## As₂GaNa₂ [C2/m]
r²SCAN results
minimum Ga–As interatomic distance: 2.52 Å
minimum Na–As interatomic distance: 2.84 Å

## Cmc21 BaZnF4(010) on I-42d CuInSe2(110)
r2SCAN+rVV10 results
ideal work of separation (W_sep): 0.548 J/m2
shortest interatomic distance across the interface: 2.25 Å
interface dipole potential step ΔV: -0.757 eV

## Rb3NaV2Br9 [C2/m]
r2SCAN+U+rVV10 results
E_hull: 47 meV/atom
theoretical density: 4.05 g/cm3

## TlNiP3O9 [R3]
HSE results
maximum magnitude of the atomic-sphere moment μ(Ni): 1.76 μB

## C₁₂H₃₄Gd₂N₂O₂₆P₄ [P1̄]
r2SCAN+rVV10 results
B/G: 1.97
longitudinal speed of sound: 4.70 km s⁻¹
shear-wave speed cs: 2.58 km s⁻¹
Debye-averaged speed of sound: 2.88 km s⁻¹
Debye temperature: 409 K
minimal lattice thermal conductivity (k_min): 1.2 W/mK

## AlGaAs₂(001) [P4̄m2] [zincblende (100)] on top of TiO₂(100) [P4₂/mnm]
r2SCAN+rVV10 with HSE06 band edges results
VBO (AlGaAs₂ − TiO₂): 2.92 eV
CBO (AlGaAs₂ − TiO₂): 1.29 eV

## I₉Rb₃Rh₂ [R3m]
vdW-DF-cx results
magnetic moment: 0.00 μB/atom

## Ba3CrZr2O9 [C2/m]
r2SCAN+U results
valence-band separation Ev1 − Ev2 within the VBM spin channel: 0.00 eV

## Hf4S [P2/c]
PET-OMat-S (machine-learned potential) results
remark: without LO-TO splitting
highest optical phonon frequency at Γ: 370 cm^-1

## anosovite-type tritantalum pentanitride, [001] axis strained by +3%, remaining dimensions unchanged
r²SCAN results
hole eff. mass (directional harmonic avg.): 0.559 mₑ
strain energy: 13.77 meV/atom
longitudinal stress in uniaxial tension (+) or compression (−): 11.44 GPa

## PtSnTe [Pca21]
HSE results
computed smallest direct band-gap energy Eg,dir: 0.38 eV
computed band-gap energy (incl. SOC): 0.17 eV
computed minimum direct band gap with spin-orbit coupling: 0.30 eV

## Ag₂CuSr [R3m]
GGA-PBEsol results
lowest ω_opt(Γ) (< 0 if imaginary): 67.68 cm^-1
phonon-limited basal-plane resistivity at 300 K: 8.481 uOhm cm
300 K lattice-scattering resistivity along c: 23.55 uOhm cm
total EPC strength λ: 0.291
electronic MFP λe (T = 300 K): 13.42 nm

## Ir(100) [Fm3̄m]/WO₃(001) [P4/nmm] stack
r2SCAN+rVV10 with HSE06 band edges results
remark: this method failed a lab check: a barrier's change between two metals on one substrate
n-type SBH: -0.545 eV
p-type SBH: 2.21 eV

## D022 tantalum trialuminide
HSE results
D(E) averaged from about 0.4 eV below to about 0.4 eV above EF: 0.126 states/eV per atom

## OsPS [P21/c]
r²SCAN results
shear modulus of elasticity: 145 GPa
elastic modulus (E): 353 GPa
Poisson's ratio σ: 0.21
theoretical density: 9.23 g/cm3
bulk modulus of elasticity: 206 GPa
elastic anisotropy index Aᵁ: 0.38
measured: density = 9.24 g/cm³ (arsenopyrite type, 298 K, X-ray density)

## SSr₃Te₂ [I4/mmm]
r²SCAN results
hole eff. mass (directional harmonic avg.): 0.398 mₑ